| Crystal | Space group | Theory | Result |
|---|---|---|---|
| tetragonal Ga2Rh2Ba | I4/mmm, tetragonal | DFT-r2SCAN | Ga-site Vzz 3.15 ×10²¹ V/m²; EFG asymmetry parameter η at the Ga site 0.00; size of the Ga NMR quadrupolar coupling CQ 13.0 MHz; highest Ga NQR frequency 6.52 MHz |
| rhombohedral U3PbRb2O12 | R-3m, rhombohedral | DFT-r2SCAN | U-site Vzz 24.1 ×10²¹ V/m²; EFG asymmetry parameter η at the U site 0.78 |
| tetragonal Ga4ZnNi | I4/mcm, tetragonal | DFT-r2SCAN | Ni-site Vzz -0.82 ×10²¹ V/m²; EFG asymmetry parameter η at the Ni site 0.00; size of the Ni NMR quadrupolar coupling CQ 3.20 MHz; highest Ni NQR frequency 1.60 MHz; Zn-site Vzz -6.49 ×10²¹ V/m²; EFG asymmetry parameter η at the Zn site 0.00 |
| Ni2IrZnB | P4/mmm | DFT-r2SCAN | Ni-site Vzz 3.37 ×10²¹ V/m²; EFG asymmetry parameter η at the Ni site 0.71; size of the Ni NMR quadrupolar coupling CQ 13.2 MHz; highest Ni NQR frequency 7.14 MHz; Zn-site Vzz 4.14 ×10²¹ V/m²; EFG asymmetry parameter η at the Zn site 0.00 |
| hexagonal MgFrBr3 | P63/mmc, hexagonal | r2SCAN+rVV10 | Br-site Vzz -10.6 ×10²¹ V/m²; EFG asymmetry parameter η at the Br site 0.42; size of the Br NMR quadrupolar coupling CQ 79.2 MHz; highest Br NQR frequency 40.8 MHz |
| trigonal In7Mg12Ca2 | P-3, trigonal | DFT-r2SCAN | Ca-site Vzz -0.58 ×10²¹ V/m²; EFG asymmetry parameter η at the Ca site 0.00; size of the Ca NMR quadrupolar coupling CQ 0.575 MHz; highest Ca NQR frequency 0.123 MHz |
| Dy3Au3Sb4 | I-43d | DFT-r2SCAN | Sb-site Vzz -23.2 ×10²¹ V/m²; EFG asymmetry parameter η at the Sb site 0.00; size of the Sb NMR quadrupolar coupling CQ 305 MHz; highest Sb NQR frequency 91.4 MHz |
| Ag5TeO6 | C2/m | DFT-r2SCAN | Te-site Vzz -5.88 ×10²¹ V/m²; EFG asymmetry parameter η at the Te site 0.29 |
| CaFeIn5 | P4/mmm | DFT-r2SCAN | Ca-site Vzz 0.07 ×10²¹ V/m²; EFG asymmetry parameter η at the Ca site 0.00; size of the Ca NMR quadrupolar coupling CQ 0.072 MHz; highest Ca NQR frequency 0.016 MHz; Fe-site Vzz 1.56 ×10²¹ V/m²; EFG asymmetry parameter η at the Fe site 0.00 |
| tetragonal Sn2GaAgBa | I-4m2, tetragonal | DFT-r2SCAN | Ga-site Vzz -5.60 ×10²¹ V/m²; EFG asymmetry parameter η at the Ga site 0.00; size of the Ga NMR quadrupolar coupling CQ 23.1 MHz; highest Ga NQR frequency 11.6 MHz; Sn-site Vzz -12.9 ×10²¹ V/m²; EFG asymmetry parameter η at the Sn site 0.05 |
| orthorhombic SnAl2Pd8 | Immm, orthorhombic | DFT-r2SCAN | Al-site Vzz 0.79 ×10²¹ V/m²; EFG asymmetry parameter η at the Al site 0.93; size of the Al NMR quadrupolar coupling CQ 2.81 MHz; highest Al NQR frequency 0.753 MHz; Sn-site Vzz -3.80 ×10²¹ V/m²; EFG asymmetry parameter η at the Sn site 0.10 |
| tetragonal AlIr4Mg3 | P4/mmm, tetragonal | DFT-r2SCAN | Al-site Vzz -0.41 ×10²¹ V/m²; EFG asymmetry parameter η at the Al site 0.00; size of the Al NMR quadrupolar coupling CQ 1.47 MHz; highest Al NQR frequency 0.440 MHz |
| hexagonal Ir3MgCa2 | P63/mmc, hexagonal | DFT-r2SCAN | Ca-site Vzz -0.49 ×10²¹ V/m²; EFG asymmetry parameter η at the Ca site 0.00; size of the Ca NMR quadrupolar coupling CQ 0.483 MHz; highest Ca NQR frequency 0.104 MHz; Mg-site Vzz -3.16 ×10²¹ V/m²; EFG asymmetry parameter η at the Mg site 0.00 |
| orthorhombic Al2Pt3Mn | Imma, orthorhombic | DFT-r2SCAN | Mn-site Vzz -2.26 ×10²¹ V/m²; EFG asymmetry parameter η at the Mn site 0.51; size of the Mn NMR quadrupolar coupling CQ 18.1 MHz; highest Mn NQR frequency 5.18 MHz |
| hexagonal Pb2CaP2 | P63/mmc, hexagonal | r2SCAN+rVV10 | P-site Vzz -1.55 ×10²¹ V/m²; EFG asymmetry parameter η at the P site 0.00 |
| Y8GeTe4S3 | R-3m | r2SCAN+rVV10 | S-site Vzz 0.75 ×10²¹ V/m²; EFG asymmetry parameter η at the S site 0.45; size of the S NMR quadrupolar coupling CQ 1.25 MHz; highest S NQR frequency 0.647 MHz |
| rhombohedral SnAg12Te7 | R-3, rhombohedral | r2SCAN+rVV10 | Sn-site Vzz -0.37 ×10²¹ V/m²; EFG asymmetry parameter η at the Sn site 0.00 |
| hexagonal TiHfCSb | P63mc, hexagonal | DFT-r2SCAN | Hf-site Vzz 9.36 ×10²¹ V/m²; EFG asymmetry parameter η at the Hf site 0.00; size of the Hf NMR quadrupolar coupling CQ 763 MHz; highest Hf NQR frequency 163 MHz; Ti-site Vzz 1.06 ×10²¹ V/m²; EFG asymmetry parameter η at the Ti site 0.00 |
| orthorhombic AgYBaS3 | Cmcm, orthorhombic | DFT-r2SCAN | Y-site Vzz 2.89 ×10²¹ V/m²; EFG asymmetry parameter η at the Y site 0.28 |
| Sc3TiTa3N8 | R-3m | DFT-r2SCAN | Sc-site Vzz 0.77 ×10²¹ V/m²; EFG asymmetry parameter η at the Sc site 0.30; size of the Sc NMR quadrupolar coupling CQ 4.09 MHz; highest Sc NQR frequency 0.868 MHz; Ti-site Vzz -1.08 ×10²¹ V/m²; EFG asymmetry parameter η at the Ti site 0.00 |
| trigonal Mg12Ba2Ge7 | P-3, trigonal | DFT-r2SCAN | Ba-site Vzz -5.73 ×10²¹ V/m²; EFG asymmetry parameter η at the Ba site 0.00; size of the Ba NMR quadrupolar coupling CQ 32.7 MHz; highest Ba NQR frequency 16.3 MHz |
| rhombohedral VNb6Tl2Cl18 | R-3, rhombohedral | r2SCAN+U | Tl-site Vzz 0.29 ×10²¹ V/m²; EFG asymmetry parameter η at the Tl site 0.00; Nb-site Vzz -7.19 ×10²¹ V/m²; EFG asymmetry parameter η at the Nb site 0.03; size of the Nb NMR quadrupolar coupling CQ 55.6 MHz; highest Nb NQR frequency 9.27 MHz |
| tetragonal PdCo2Ge2 | P4/mbm, tetragonal | DFT-r2SCAN | Co-site Vzz 2.16 ×10²¹ V/m²; EFG asymmetry parameter η at the Co site 0.66; size of the Co NMR quadrupolar coupling CQ 21.9 MHz; highest Co NQR frequency 4.48 MHz; Pd-site Vzz -6.10 ×10²¹ V/m²; EFG asymmetry parameter η at the Pd site 0.00 |
| K4VBr6 | R-3c | r2SCAN+U+rVV10 | V-site Vzz 0.016 ×10²¹ V/m²; EFG asymmetry parameter η at the V site 0.00; size of the V NMR quadrupolar coupling CQ 0.020 MHz; highest V NQR frequency 0.004 MHz; Br-site Vzz 11.4 ×10²¹ V/m²; EFG asymmetry parameter η at the Br site 0.24 |